DFT results

Q: What does r2SCAN give for Y₅Ni₆ [Cmmm]?
A: The volume is 19 Å³/atom.

Task: estimate the r²SCAN+U result for K2Fe(AsO4)2 [P-3].
Answer: electron mass (in the ab plane) 35 m_e

Task: estimate the r²SCAN+rVV10 result for the NiSi₂(110)/monolayer antimonene junction.
Answer: unrelaxed work of separation 0.572 J/m², spacing 2.699 Å, work function of the contact 4.857 eV and change of vacuum level on adding the sheet -0.634 eV

Q: What does r2SCAN give for Sr₅Ni₂Bi [I4/mcm] (remark: metallic, and in good metals electrons carry most of the heat)?
A: The bulk over shear modulus is 2.08, the longitudinal sound speed is 3.12 km/s, the transverse sound speed is 1.69 km/s, the mean sound speed is 1.88 km/s, the Debye temperature is 174 K and the minimum lattice thermal conductivity is 0.35 W/(m K).